DFT results

According to DFT (PBEsol), zinc-blende CdTe (#216) (+2% biaxial strain in the (001) plane, other dimensions held) has a mean distance to the nearest neighbour of 2.849 Å, a shortest distance from Te to its first shell of neighbours of 2.849 Å and a longest distance from Te to its first shell of neighbours of 2.849 Å.